Computed values

Within r2SCAN with HSE06 band edges, a Si vacancy defect in orthorhombic BeSiN2 (space group Pna21, #33) (in the growth environment that most promotes this defect) is found to have a formation energy ΔEf with the Fermi level at the center of the bandgap of 7.47 eV.
The Rb self-interstitial in orthorhombic Rb2Pd3Se4 (space group Fddd, #70) (in the growth environment that most promotes this defect) was studied in r2SCAN+rVV10 with HSE06 band edges (remark: further charges may be stable), where its formation energy ΔEf with the Fermi level at the center of the bandgap equals 2.44 eV.
N vacancy in C10H12CdN4O4 (space group P-1) (site 2i at 0.23 0.12 0.24, in equilibrium with the phases into which the crystal would decompose) was studied in r2SCAN+rVV10 with HSE06 band edges, where its formation energy ΔEf with the Fermi level at the center of the bandgap equals 2.37 eV.
Within r2SCAN+rVV10 with HSE06 band edges, Si on the Se site in monoclinic SnSiSe3 (space group P21/c, #14) (Wyck. 4e, frac. coords 0.51 0.72 0.81, defect's lowest-energy growth limit) (remark: further charges may be stable) is found to have a formation energy ΔEf with the Fermi level at the center of the bandgap of 1.72 eV.
Within r2SCAN with HSE06 band edges, interstitial H in CuGaOS (space group P21/c) (in the growth that favours it most) is found to have a formation energy ΔEf with the Fermi level at the center of the bandgap of 1.91 eV.
Within r2SCAN with HSE06 band edges, H at an interstitial site in monoclinic CaTe3O8 (space group C2/c, #15) (in the growth environment that most promotes this defect) (remark: further charges may be stable) is found to have a formation energy ΔEf with the Fermi level at the center of the bandgap of 0.37 eV.
Within r2SCAN+rVV10 with HSE06 band edges, an O dopant on an I site in monoclinic Ba3S4I2 (space group C2/c, #15) (reservoirs: phases into which the host would decompose) (remark: further charges may be stable) is found to have a formation energy ΔEf with the Fermi level at the center of the bandgap of 2.41 eV.
Within r2SCAN with HSE06 band edges, Si vacancy in bridgmanite (MgSiO3) (space group Pnma) (in the growth that favours it most) is found to have a formation energy ΔEf with the Fermi level at the center of the bandgap of -0.76 eV.
The Ag self-interstitial in β-AgVO3 (space group Cm, #8) (reservoirs: phases into which the host would decompose) was studied in r2SCAN with HSE06 band edges (remark: further charges may be stable), where its formation energy ΔEf with the Fermi level at the center of the bandgap equals 0.17 eV.
Within r2SCAN+rVV10 with HSE06 band edges, interstitial H in SrCa2Se3 (space group P-3m1) (in the growth that favours it most) is found to have a formation energy ΔEf with the Fermi level at the center of the bandgap of 2.09 eV.
C on As's site in Ca3Al2As4 (space group C2/c) (site 8f at 0.15 0.09 0.94, in the growth that favours it most) was studied in r2SCAN with HSE06 band edges, where its formation energy ΔEf with the Fermi level at the center of the bandgap equals 1.54 eV.
Within r2SCAN with HSE06 band edges, a C dopant on an O site in orthorhombic ZrP2O7 (space group Pnnm, #58) (2c site (0, 0.5, 0), most favorable growth conditions for this defect) (remark: further charges may be stable; The perfect crystal gains by a distortion that a defect or a carrier set off in another calculation, so it is probably unstable at 0 K, and these numbers are for the undistorted form) is found to have a formation energy ΔEf with the Fermi level at the center of the bandgap of 3.39 eV.